compound, space group, system, functional, remark, result
HfZrO4, Pc, "La on Hf's site next to Ta on Hf's site, an ordered alloy", HSE06, the host may rearrange around La_Hf–Ta_Hf(+2); shallow levels aren't counted, highest thermodynamically stable charge state 2 e
orthorhombic BaSrMgSbP, "Cmc21, #36", -, r2SCAN+rVV10 and r2SCAN, -, maximum longitudinal piezoelectric stress coefficient 0.54 C/m²; longitudinal piezoelectric d constant maximised over direction 14.4 pC/N; maximum shear piezoelectric response d_shear 25.0 pC/N; abs(dh) 3.9 pC/N; largest longitudinal piezoelectric voltage constant 98.5 mV m/N; maximum k_t² 3.5 %
m-ZrO2, -, point defect Al_{i}, r2SCAN with HSE06 band edges, further charges may be stable, "ZPL for capture of a valence-band hole (initial charge state +2) 4.19 eV; reorganisation energy λ for hole capture by a centre of charge +2 0.93 eV; ⟨ħω⟩ (h⁺ capture, initial q = +2) 75 meV; Huang–Rhys factor (lower bound) for hole capture in the +2 charge state 12.4; classical barrier for nonradiative hole capture in charge state +2 2.88 eV; emission peak energy for radiative hole capture in charge state +2 3.26 eV"
monoclinic BaSnS2, "P21/c, #14", -, HSE06, -, formation energy -1.42 eV/atom
rhombohedral Ba2MgC6O6N6, "R-3, #148", electrons as charge carriers, r2SCAN+SOC, -, largest ratio of power factor to scattering time at room temperature 12 ×10¹⁰ W/(m K² s); largest ratio of power factor to scattering time at 600 K 17 ×10¹⁰ W/(m K² s); largest ratio of power factor to scattering time at 900 K 18 ×10¹⁰ W/(m K² s)
monoclinic Si2O3NH, "P21, #4", -, HSE06, -, computed lowest direct bandgap 6.59 eV
orthorhombic Cs2PtBi2, "Cmcm, #63", -, r2SCAN, -, ρ 6.951 g/cc; mean nearest-neighbour distance 3.121 Å; length of lattice vector a 7.724 Å; length of lattice vector b 15.14 Å; c lattice constant 7.180 Å; average of the 3 shortest interatomic distances from the Bi site 2.830 Å
"zirconium-aluminum-oxygen glass (18.2 at.% Zr, 18.2 at.% Al and 63.6 at.% O)", -, "point defect Nb_{Al}, averaged over sites", HSE06, this method missed its lab check; a learned potential made the glass, "0 → +1 charge transition level above the valence band top, atoms fixed in the relaxed structure of charge state 0 2.91 eV; E_CBM − ε_vert(0→+1) 2.33 eV; -1 → 0 charge transition level above the valence band top, atoms fixed in the relaxed structure of charge state -1 3.39 eV; E_CBM − ε_vert(-1→0) 1.94 eV"
monoclinic PdGeS3, "C2/m, #12", "point defect Ge_{Pd}, at the allowed chemical potentials that minimize its formation energy", r2SCAN+rVV10 with HSE06 band edges, further charges may be stable, midgap formation energy 0.60 eV
triclinic SbPS4, "P-1, #2", "point defect Te_{Sb}, 2i Wyckoff site with reduced coordinates (0.14, 0.98, 0.34)", r2SCAN+rVV10 with HSE06 band edges, -, number of unpaired electrons in the +1 charge state 0.00; number of unpaired electrons in the 0 charge state 1; number of unpaired electrons in the -1 charge state 0.00
hexagonal Ti6GeSi2, "P-62m, #189", -, r2SCAN, -, Ti 3d partial density of states at the Fermi level per eV per Ti atom 0.76; Ge 4s partial density of states at the Fermi level per eV per Ge atom 0.012; Ge 4p partial density of states at the Fermi level per eV per Ge atom 0.026; Si 3p partial density of states at the Fermi level per eV per Si atom 0.098
monoclinic CaLa2ZrAs4, "P2/m, #10", -, r2SCAN+rVV10, -, La 5d electron count per atom (filled states) 2.0; La 4f electron count per atom (filled states) 0.2; centroid of the occupied La 4f PDOS (EF = 0) -1.32 eV; Zr 4d electron count per atom (filled states) 2.7; As 4s electron count per atom (filled states) 1.6; centroid of the occupied As 4s PDOS (EF = 0) -9.94 eV
orthorhombic ScSn, "Pnma, #62", -, r2SCAN, -, interband part of Im ε(ω) at a photon energy of 0.5 eV 26; interband part of Im ε(ω) at a photon energy of 0.75 eV 42; interband part of Im ε(ω) at a photon energy of 1 eV 22; interband part of Im ε(ω) at a photon energy of 1.25 eV 14; interband part of Im ε(ω) at a photon energy of 1.5 eV 16; interband part of Im ε(ω) at a photon energy of 2 eV 17
Ti2Ni4P3, Pnma, -, r2SCAN+rVV10, -, average volume per atom 11.8 Å³/atom
orthorhombic TaNi2Cu, "Pmmn, #59", -, r2SCAN, -, Ta 5d partial density of states at the Fermi level per eV per Ta atom 0.78; Ni 3d partial density of states at the Fermi level per eV per Ni atom 0.40; Cu 3d partial density of states at the Fermi level per eV per Cu atom 0.12
hexagonal Zr6SnO2F22, "P63mc, #186", -, r2SCAN, -, shortest Zr–O distance 2.05 Å; shortest Zr–F distance 2.07 Å; shortest Sn–F distance 2.34 Å; first-neighbor distance r(F–F) 2.41 Å
orthorhombic TaVP, "Pnma, #62", -, r2SCAN, -, total DOS at the Fermi energy calculated with SOC 0.58 per eV per atom; spin-orbit-corrected cohesive energy E_coh 6.09 eV/atom
tetragonal K2AsF5, "I4mm, #107", -, G0W0+BSE, -, ground-state direct-exciton binding energy 2.533 eV; spectral position of the lowest-energy bright exciton 5.932 eV; refractive index at λ = 589 nm from the Bethe–Salpeter equation 1.501
MgTe2, R-3m, -, WC, -, "near-Fermi-level density of states (DOS, window half-width ≈ 0.2 eV) 0.177 states/eV per atom; avg. Fermi velocity vF 3.366 10⁵ m/s"
rhombohedral BaBiO3, "R-3, #148", hole transport, HSE06+SOC, -, largest ratio of power factor to scattering time at room temperature 38 ×10¹⁰ W/(m K² s); largest ratio of power factor to scattering time at 600 K 64 ×10¹⁰ W/(m K² s); largest ratio of power factor to scattering time at 900 K 84 ×10¹⁰ W/(m K² s)
rhombohedral LiAc2USe6, "R3, #146", -, HSE06, -, computed energy band gap 2.33 eV
monoclinic Mn2HfTe4, "C2/m, #12", -, r2SCAN+rVV10, -, electron density-of-states effective mass 0.70 m_e; CB effective density of states at room temperature 1.5e+19 cm⁻³; CB1–CB2 separation within the CBM spin channel 0.88 eV; hole effective mass mh* 0.44 m_e; mdh* 2.4 m_e; valence band effective density of states Nv at room temperature 9.2e+19 cm⁻³
Gd4B4O11F2, C2/c, at 600 K, r2SCAN, -, size of cubic forces relative to harmonic forces in per cent for classical thermal motion 17; percentage share of four-phonon interactions in the scattering of heat-conducting phonons 16; percentage of lattice thermal conductivity from wave-like tunnelling 52
amorphous Si88Zr12 oxynitride with 78% N, -, -, r2SCAN with HSE06's shift, a learned potential made the glass, computed optical gap E_opt from Tauc extrapolation 3.498 eV; RI at 633 nm 2.073
CsNpS2, P63/mmc, -, HSE06, -, computed lowest direct bandgap 1.30 eV
triclinic ZnCd2S2Se, "P1, #1", -, r2SCAN, -, min. optical phonon freq. at Γ (imag. as negative) 24.56 cm⁻¹
trigonal ordered ZrS1.25Te0.75, "P3m1, #156", -, rVV10, -, min. optical phonon freq. at Γ (imag. as negative) 14.23 cm⁻¹
tetragonal BaSiP2, "I-42d, #122", -, r2SCAN, -, signed distance to the hull of all other phases (positive above) 40 meV/atom
Y3Te2Se2, C2/m, -, r2SCAN+rVV10, -, reflectance at a wavelength of 450 nm 29 %; reflectance at a wavelength of 550 nm 24 %; reflectance at a wavelength of 633 nm 18 %; reflectance at a wavelength of 650 nm 17 %
monoclinic CsAuCl4, "C2/c, #15", -, r2SCAN+rVV10, -, energy separation between the two highest valence bands 0.00 eV
C10H8MnO6, C2/c, -, r2SCAN+rVV10 and HSE06, -, wavenumber of the most intense infrared band 1562 cm⁻¹; intensity of the strongest IR band 1744 km/mol; infrared intensity sum 7773 km/mol; highest polar LO phonon frequency 3208 cm⁻¹
monoclinic NaTlSeS2, "Cc, #9", -, PET-MAD-S 1.6 (machine-learned potential), -, Debye characteristic temperature from elastic data 159.7 K